DFT results

Ba2AgTe (space group Cmcm) / r2SCAN+rVV10 / ω_p 2.34 eV / √⟨v_F²⟩ 3.30 ×10⁵ m/s / ρ_0 × λ 34.6 ×10⁻¹⁶ Ω m² / plasma frequency along the direction where it is lowest 0.83 eV / maximum plasma frequency 3.08 eV / ρλ product along the best axis 21.8 ×10⁻¹⁶ Ω m²
C14H28CoNa2O20 (space group P-1) / r2SCAN+U+rVV10 / CBM effective mass 33.00 m_e